Simulation summary

We ran r2SCAN meta-GGA on Cu₂NiSi [Cmce] and found that its total magnetic moment is 0.00 μB/formula unit.